ZnCu2SiTe2Se2 in C2, No. 5 / r2SCAN+rVV10 / cell volume V (Z = 2) 374.6 Å³ / volume per atom 23.41 Å³